Calculated properties

formula	space group	case	method	remark	result
NbMo2Se4Te2	P-6m2	+0.8% uniaxial strain along [11-20]	r²SCAN+D3(BJ)	-	DOS within ~0.2 eV of E_F 0.260 states/eV per atom; spin polarization near the Fermi level 0.08 %; largest on-site spin moment 0.377 μ_B; E_strained − E_unstrained 0.439 meV/atom; uniaxial stress (+ tensile, − compressive) 0.713 GPa
LaRh2PtB	P4/mmm	cell parameters taken from YRh2PtB	PBEsol+SOC	-	DOS within ~0.2 eV of E_F 0.162 states/eV per atom
Mg2ZnTe3	P-3m1	-	r²SCAN	-	DOS within ~0.2 eV of E_F 0.125 states/eV per atom
WPd7	I4/mmm	at 4.5 gigapascals	GGA-PBEsol	-	DOS within ~0.2 eV of E_F 0.719 states/eV per atom
Y2Ni3ZnGe4	P-4m2	at 4 gigapascals	HSE	-	DOS within ~0.2 eV of E_F 0.260 states/eV per atom
Ti6NiAl	Pm-3	under biaxial strain of -0.5% in the (001) plane	GGA-PBEsol	-	DOS within ~0.2 eV of E_F 1.353 states/eV per atom; E_strained − E_unstrained 0.497 meV/atom; mean in-plane stress σ_∥ (positive = tensile) -1.122 GPa
CdAu5Al	P4/mmm	-	GGA-PBEsol	-	DOS within ~0.2 eV of E_F 0.306 states/eV per atom
LaNi2P2	I4/mmm	-	r²SCAN	-	DOS within ~0.2 eV of E_F 0.393 states/eV per atom; ħω_p (directional average) 4.043 eV; basal-plane Drude plasma energy ħω_p 3.867 eV; ω_p ∥ c 4.375 eV; ρ_0λ averaged over transport directions 15.59 10⁻¹⁶ Ω m²; ρλ figure of merit for basal-plane transport 17.34 10⁻¹⁶ Ω m²
AgRh4Ti5	P4/mmm	-	GGA-PBEsol	-	DOS within ~0.2 eV of E_F 1.220 states/eV per atom; Hill-averaged shear modulus G_H 52.85 GPa; Hill-averaged Young's modulus 144.6 GPa; elastic stiffness constant C11 261.6 GPa; elastic stiffness constant C12 131.7 GPa; elastic stiffness constant C13 154.7 GPa
Sc6Ga2O	Fm-3m	-	LDA	doubtful: the average over energy may be far from the value at the Fermi level itself, and can even change the other way	DOS within ~0.2 eV of E_F 0.937 states/eV per atom
Sr2Mg2HfScPt4	C222	-	r²SCAN+rVV10	-	DOS within ~0.2 eV of E_F 0.462 states/eV per atom
Co2NiAl	P4/mmm	at 6 gigapascals	revTPSS	-	DOS within ~0.2 eV of E_F 1.003 states/eV per atom; Fermi velocity averaged over the Fermi surface 1.987 10⁵ m/s; spin polarization near the Fermi level -75.63 %; largest on-site spin moment 1.391 μ_B
Lu5BiTe4	Immm	-	optB88-vdW	-	DOS within ~0.2 eV of E_F 0.497 states/eV per atom
CoPd7	Fm-3m	-	TM	doubtful	DOS within ~0.2 eV of E_F 1.599 states/eV per atom
ScCdAu4	F-43m	-	optB88-vdW	-	DOS within ~0.2 eV of E_F 0.632 states/eV per atom
CaIn2Si2	P-3m1	-	r²SCAN	-	DOS within ~0.2 eV of E_F 0.106 states/eV per atom; ħω_p (directional average) 1.866 eV; basal-plane Drude plasma energy ħω_p 1.992 eV; ω_p ∥ c 1.584 eV; ρ_0λ averaged over transport directions 81.16 10⁻¹⁶ Ω m²; ρλ figure of merit for basal-plane transport 73.67 10⁻¹⁶ Ω m²